Simulation summary

We ran r2SCAN+SOC on RhAg₂Ir₄ in Cmcm, orthorhombic (remark: doubtful: it includes the strain energy of another functional's geometry) and found that its energy of mixing from Ir4Rh3 and Ir4Ag3 in the I4/mmm structure is 115.3 meV/atom.